{"compound": "Be4Zn4S5Se3", "space_group": "R3m, no. 160", "method": "DFT (PBEsol)", "elastic stiffness constant C13 [GPa]": 43.84, "elastic stiffness constant C33 [GPa]": 167.3, "elastic stiffness constant C44 [GPa]": 36.41, "Poisson's ratio (Voigt–Reuss–Hill average)": 0.278, "polycrystalline longitudinal sound velocity [km s⁻¹]": 5.776, "polycrystalline shear wave velocity [km s⁻¹]": 3.205}